{"formula": "Li4PdCdGe2", "sg": "R3m", "xc": "DFT (r2SCAN)", "magnetic moment [μB per formula unit]": 0.00}
{"formula": "Co2PtNi", "sg": "Pmmm", "xc": "r2SCAN+rVV10", "remark": "another spin order may be lower", "magnetic moment [μB/formula unit]": 5.03}
{"formula": "BaCaTaN3", "sg": "P21", "xc": "DFT (r2SCAN)", "magnetic moment [μB per formula unit]": 0.00}
{"formula": "La12PtBi6Se5", "sg": "C2/m", "xc": "r2SCAN+rVV10", "remark": "the magnetic order is undecided", "magnetic moment per formula unit [μB]": 1.84}
{"formula": "La3InAl2H18", "sg": "P-3", "xc": "DFT (r2SCAN)", "total magnetization per formula unit [μ_B]": 0.00}
{"formula": "NOCl", "sg": "Cm", "xc": "HSE06+D3", "total magnetic moment per formula unit [μB]": 0.00}
{"formula": "LaFeAl2O6", "sg": "I-42m", "xc": "hybrid DFT (HSE06)", "remark": "not the ground state", "total spin moment [μB per formula unit]": 5.0}
{"formula": "Pb3Mn2O7", "sg": "I4/mmm", "xc": "PBE+U", "remark": "another spin order may be lower", "net moment [μB/formula unit]": 6.1}
{"formula": "Tl2CdTe2", "sg": "Ibam", "xc": "DFT (r2SCAN)", "total spin moment [μB per formula unit]": 0.00}
{"formula": "NaBeWN3", "sg": "Cmcm", "xc": "DFT (PBE)", "magnetic moment [μB per formula unit]": 0.00}
{"formula": "Cs2LiBiO3", "sg": "P213", "xc": "hybrid DFT (HSE06)", "total magnetization per formula unit [μ_B]": 0.00}
{"formula": "TaCo", "sg": "Pm-3m", "xc": "HISS", "remark": "not the ground state", "magnetic moment [μB/formula unit]": 1.96}